Calculations on Ba5Sb9 (Fdd2) with r2SCAN+rVV10 yield a Ba-5d N(EF) per eV per Ba atom of 0.20, a Sb-5s N(EF) per eV per Sb atom of 0.007 and a Sb-5p N(EF) per eV per Sb atom of 0.33.
Calculations on Pd2PtAu2 (C2/m) with r²SCAN yield a Pd-4d N(EF) per eV per Pd atom of 1.16, a Pt-5d N(EF) per eV per Pt atom of 1.59 and an Au-5d N(EF) per eV per Au atom of 0.33.
Calculations on Ag₄HgCl₈ (P1̄) with r2SCAN+rVV10 yield an Ag-4d N(EF) per eV per Ag atom of 0.51, a Hg-5d N(EF) per eV per Hg atom of 0.018 and a Cl-3p N(EF) per eV per Cl atom of 0.39.
With r2SCAN+rVV10, we obtain for Y₄CO (P2/m) an Y-4d N(EF) per eV per Y atom of 0.89, a C-2p N(EF) per eV per C atom of 0.11 and an O-2p N(EF) per eV per O atom of 0.038.
With r²SCAN, we obtain for YPdCu4 (F-43m) an Y-4d N(EF) per eV per Y atom of 1.42, a Pd-4d N(EF) per eV per Pd atom of 0.13 and a Cu-3d N(EF) per eV per Cu atom of 0.18.
With r²SCAN, we obtain for BaCaZn₂In₂ (P3̄m1) a Ba-5d N(EF) per eV per Ba atom of 0.61, a Ca-3d N(EF) per eV per Ca atom of 0.29, a Zn-3d N(EF) per eV per Zn atom of 0.007, an In-5s N(EF) per eV per In atom of 0.016 and an In-5p N(EF) per eV per In atom of 0.48.
Calculations on cubic double perovskite barium magnesium rhenium oxide with r²SCAN yield a Ba-5d N(EF) per eV per Ba atom of 0.096, a Re-5d N(EF) per eV per Re atom of 2.16 and an O-2p N(EF) per eV per O atom of 0.24.
With r²SCAN, we obtain for Mn4Pd5Au (C2/m) a Mn-3d N(EF) per eV per Mn atom of 0.10, a Pd-4d N(EF) per eV per Pd atom of 0.085 and an Au-5d N(EF) per eV per Au atom of 0.033.